Q: What does MACE-MPA-0 (machine-learned potential) give for Li2CoTiO4 (space group P-1)?
A: The volume of the unit cell is 147.6 Å³ and the number of atoms in the cell is 16.